Simulation summary

We ran r²SCAN+rVV10 on NSr2 (P-3m1) and found that its volume-normalized absorption cross section of a small nanosphere in water (400–700 nm) is 12 μm²/μm³ and its volume-normalized absorption cross section of a small nanosphere in water (700–1350 nm) is 15 μm²/μm³.
We ran r²SCAN + SOC on V4CoIr5 (P4/mmm) and found that its m_orb(Co) for M ∥ a is 0.091 μ_B.
We ran r2SCAN meta-GGA on Ca3Ge3In2 (Cmcm) and found that its volume-normalized absorption cross section of a small nanosphere in water (400–700 nm) is 11 μm²/μm³ and its volume-normalized absorption cross section of a small nanosphere in water (700–1350 nm) is 4.3 μm²/μm³.
When K2PdBr5 (I4mm) is calculated with r²SCAN+rVV10, the mean atomic volume is 32 A^3/atom.